Simulation summary

LaY (space group Pmmn) / r²SCAN / cell volume (Z = 2): 140.8 Å³
PrAuSi (space group P6₃mc) / GGA-PBEsol / unit cell volume (Z = 2): 127.6 Å³
monoclinic Cu₂GeS₃ / r²SCAN / conventional cell volume: 438.7 Å³ / number of formula units Z: 4 / volume per atom: 18.28 Å³
Cs₂NaMn(CN)₆ (space group P2₁/c) / r²SCAN / unit cell volume (32 atoms): 640.6 Å³
SrSn (space group Cmcm) / PET-OMAD-S (machine-learned potential) / conventional cell volume (8 atoms): 268.3 Å³ / volume per atom: 33.53 Å³
Zn2SnSiN4 (space group Pc) / MACE-MPA-0 (machine-learned potential) / conventional cell volume: 196.2 Å³ / number of formula units Z: 2 / volume per atom: 12.27 Å³
Sc₂AuIn₈ (space group P4/mmm) / r²SCAN / unit-cell volume: 254.1 Å³ / number of formula units Z: 1
TiWPt2Si4 (space group P2/m) / GGA-PBEsol / unit-cell volume: 116.3 Å³ / number of atoms in the cell: 8
full-Heusler TiMn₂Al / GGA-PBEsol / conventional cell volume: 203.1 Å³ / number of atoms in the cell: 16
HfNb₂ (space group Cmmm) / MS1 / unit cell volume: 228.5 Å³ / number of formula units Z: 4 / volume per atom: 19.04 Å³
Pb₄GeTe₅ (space group I4/mmm) / MACE-MPA-0 (machine-learned potential) / cell volume (Z = 2): 678.1 Å³
Fe (space group Fm-3m) / CHGNet 0.3.0 (machine-learned potential) / unit cell volume (4 atoms): 42.71 Å³ / volume per atom: 10.68 Å³
Sc2(CN2)3 (space group R-3c) / r2SCAN+rVV10 / unit-cell volume (hexagonal axes): 879.1 Å³ / number of formula units Z: 6
Na₂AuH₅ (space group I4mm) / r²SCAN / volume of the unit cell (Z = 2): 198.6 Å³
LiAgAlInS4 (space group I-4) / PET-OMat-S+D3(BJ) (machine-learned potential) / cell volume: 342.9 Å³ / number of formula units Z: 2 / volume per atom: 21.43 Å³
Cs₄KCuO₂Se (space group P4/mmm) / r2SCAN+D4 / volume of the unit cell: 306.9 Å³ / number of atoms in the cell: 9